1. Tl2CaMn2Te4 in C2/m, No. 12: r²SCAN cell volume 593.8 Å³, number of formula units Z 2
2. YNbGe in I4/mmm: r²SCAN cell volume (Z = 4) 253.4 Å³
3. AgMn2InTe4 in I-42m, No. 121: MS0 cell volume V 513.3 Å³, number of atoms in the cell 16, volume per atom 32.08 Å³
4. NaLi5S6 in R32, No. 155: PBEsol cell volume V (hexagonal axes, Z = 3) 626.1 Å³
5. Th2ReOs3 in Cmcm: r²SCAN unit cell volume (Z = 4) 461.3 Å³, volume per atom 19.22 Å³
6. BaPb2Bi2 in P-3m1, No. 164: PBE+D3(BJ) volume of the unit cell 191.0 Å³, number of formula units Z 1
7. Ba2Cu4GeSb3 in P-4m2: r²SCAN unit-cell volume 226.8 Å³, number of atoms in the cell 10
8. Nb2AuC in R3m, No. 160: PET-OMAD-S (machine-learned potential) volume of the unit cell (hexagonal axes) 174.8 Å³, number of atoms in the cell 12, volume per atom 14.57 Å³
9. Ag5Fe3F14 in R-3m, No. 166: HSE06 unit cell volume (hexagonal axes, 66 atoms) 968.2 Å³
10. Ba2ZnBi2 in Ibam, No. 72: PBEsol+D3(BJ) unit-cell volume (20 atoms) 693.8 Å³
11. AlIn3P3As in Amm2, No. 38: MACE-MPA-0 (machine-learned potential) conventional cell volume 410.3 Å³, number of formula units Z 2
12. MgHgO2 in P3m1: LDA unit-cell volume 55.68 Å³, number of formula units Z 1, volume per atom 13.92 Å³